Simulation summary

ICl3 [P21/c], Cl vacancy, site 4e at 0.29 0.08 0.32 | DFT-HSE06 | (+/0) thermodynamic transition level above the valence band edge: 0.97 eV | (+/0) thermodynamic transition level below the conduction band edge: 1.92 eV | (0/−) thermodynamic transition level above the valence band edge: 1.56 eV | (0/−) thermodynamic transition level below the conduction band edge: 1.32 eV
ordered Mg0.5Zn0.5Se0.5S0.5 [R3m, rhombohedral], substitutional F on the S site | DFT-HSE06 (remark: further charges may be stable) | (+/−) thermodynamic transition level above the valence band edge: 2.56 eV | (+/−) thermodynamic transition level below the conduction band edge: 0.47 eV